Computed values

PBE+D3(BJ) predicts that a sheet of ZnGeBr6 (R3) (5 layers) has a cleavage energy of 0.2 J/m2.

PBE+D3(BJ) predicts that a sheet of MoSe₂Te₂Zr (Cm, monoclinic) (2 ML) has a cleavage energy of 0.5 J/m2.

PBE+D3(BJ) gives a sheet of ε-indium monoselenide (P6̄m2, hexagonal) (1-layer) a cleavage energy of 0.3 J/m2.

PET-OMat-S+D3(BJ) (machine-learned potential) predicts that a sheet of HfS₂Se₂Sn (Pm, monoclinic) (2 ML) has a cleavage energy of 0.4 J/m2.

PBE+D3(BJ) gives a sheet of 3R-tungsten disulfide (3 ML) a cleavage energy of 0.6 J/m2.

rev-vdW-DF2 gives a sheet of ordered Hf₀.₇₅Zr₀.₂₅Se₂ (P2/m, monoclinic) (2 ML) a cleavage energy of 0.4 J/m2.

DFT-LDA predicts that a sheet of chromium sulfide bromide (CrSBr) (Pmmn, orthorhombic) (1-layer) has a cleavage energy of 0.2 J/m2.

PET-OMAD-S+D3(BJ) (machine-learned potential) gives a sheet of BiSb₅Te₉ (Cm, monoclinic) (2 ML) a cleavage energy of 0.8 J/m2.

PET-MAD-S 1.6+D3(BJ) (machine-learned potential) predicts that a sheet of ordered In₀.₂₅Ga₀.₇₅Se (Cm, monoclinic) (1-layer) has a cleavage energy of 0.3 J/m2.

PBE+D3(BJ) gives a sheet of GaSbSe2Te (R3m) (2 layers) a cleavage energy of 0.4 J/m2.

DFT-LDA predicts that a sheet of SSeZr (C2/m, monoclinic) (1-layer) has a cleavage energy of 0.3 J/m2.

DFT-LDA predicts that a sheet of carbon (C) (R3̄m, rhombohedral) (1-layer) (remark: doubtful: the k-mesh, or the interpolation on it, may be too coarse) has a cleavage energy of 0.3 J/m2.

r2SCAN+D3(BJ) gives a sheet of SnO (Pmn21) (2 layers) a cleavage energy of 0.3 J/m2.

PBE+D3 predicts that a sheet of BiI₂S₂Sb (Pmn2₁, orthorhombic) (2 ML) has a cleavage energy of 0.4 J/m2.

SevenNet-0+D3(BJ) (machine-learned potential) predicts that a sheet of PtS₂Se₂Sn (C2/m, monoclinic) (1-layer) has a cleavage energy of 0.4 J/m2.

PET-OMat-S+D3(BJ) (machine-learned potential) predicts that a sheet of hafnium nitride iodide (HfNI) (R3̄m, rhombohedral) (1-layer) has a cleavage energy of 0.4 J/m2.

LDA (VWN) gives a sheet of tantalum disulfide (TaS₂) (R3̄m, rhombohedral) (1-layer) (remark: doubtful: it includes the strain energy of another functional's geometry) a cleavage energy of 0.3 J/m2.

MACE-MPA-0+D3(BJ) (machine-learned potential) gives a sheet of cadmium chloride (CdCl₂) (R3̄m, rhombohedral) (4 ML) a cleavage energy of 0.2 J/m2.

PBE+D3(BJ) predicts that a sheet of ordered AlSe₀.₅S₀.₅ (R3m, rhombohedral) (4 ML) has a cleavage energy of 0.3 J/m2.

rev-vdW-DF2 gives a sheet of WMoO6 (Amm2) (3 layers) a cleavage energy of 0.3 J/m2.

PBE+D3(BJ) gives a sheet of HgS₃Sb (P1̄, triclinic) (2 ML) a cleavage energy of 0.4 J/m2.

PET-MAD-S 1.6+D3(BJ) (machine-learned potential) gives a sheet of 1T-tin diselenide (P3̄m1, trigonal) (1-layer) a cleavage energy of 0.3 J/m2.

PBE+D3(BJ) gives a sheet of BiSbTe₃ (P2/m, monoclinic) (1-layer) a cleavage energy of 0.4 J/m2.

rVV10 gives a sheet of ordered MoS₁.₅Se₀.₅ (Pm, monoclinic) (1-layer) a cleavage energy of 0.5 J/m2.

SevenNet-0+D3(BJ) (machine-learned potential) gives a sheet of 3R-MoSSe (R3m, rhombohedral) (3 ML) a cleavage energy of 0.5 J/m2.

rev-vdW-DF2 predicts that a sheet of orthorhombic TlF (Pbcm) (3 layers) has a cleavage energy of 0.2 J/m2.

r2SCAN+D3(BJ) gives a sheet of 1T-HfSe2 (P-3m1) (1 layer) a cleavage energy of 0.3 J/m2.

SevenNet-l3i5+D3(BJ) (machine-learned potential) gives a sheet of gallium(II) sulfide (GaS) (P6₃mc, hexagonal) (1-layer) a cleavage energy of 0.3 J/m2.

DFT-LDA predicts that a sheet of GaInSSe (R3m, rhombohedral) (3 ML) has a cleavage energy of 0.2 J/m2.

r2SCAN+rVV10 predicts that a sheet of 2H-tin disulfide (2 ML) has a cleavage energy of 0.3 J/m2.

PET-OMAD-S+D3(BJ) (machine-learned potential) gives a sheet of ordered GaSe₀.₅S₀.₅ (P3̄m1, trigonal) (2 ML) a cleavage energy of 0.4 J/m2.

PBE+D3(BJ) predicts that a sheet of Sn4SSe7 (Pm) (1 layer) has a cleavage energy of 0.4 J/m2.